Computed values

[Boltzmann equation in the hybrid HSE06] tetragonal AsBaCdF (P4/nmm): HSE06 coherence fraction κ_C/(κ_P + κ_C) at 300 K = 3.46 %, ratio of largest to smallest principal lattice thermal conductivity at 300 K from the phonon Boltzmann equation at the HSE06 level = 1.64, smallest eigenvalue of κ_lat (HSE06, phonon BTE, T = 300 K) = 1.99 W m⁻¹ K⁻¹, HSE06 average phonon linewidth-to-frequency ratio at 300 K = 2.9 %, average κ_L at 300 K (HSE06, BTE) = 2.83 W m⁻¹ K⁻¹